hexagonal PbSe (lead(II) selenide) (P63mc) by r2SCAN+rVV10 → computed minimum direct energy gap 0.198 eV [expt.: PbSe (rocksalt, Fm-3m): smallest direct gap 0.29 eV (300 K)]
cubic CrAs3 (Im-3) by r2SCAN meta-GGA → Cr-3d N(EF) per eV per Cr atom 0.11, As-4s N(EF) per eV per As atom 0.017, As-4p N(EF) per eV per As atom 0.10